Simulation summary

compound  theory  remark  n-type Schottky barrier height [eV]  p-type Schottky barrier height [eV]
Er3Si5/Si(111) contact, with Zr segregation  r2SCAN with HSE06 band edges  this method failed its lab check; 4f levels left out  0.13  0.99
Er/GaP(001) contact  r2SCAN with HSE06 band edges  this method failed a lab check: a barrier's change between two contacts on one III–V crystal; this method failed a lab check: a barrier's change between two nitrides or other such compounds on Si or Ge; 4f levels left out  0.74  1.49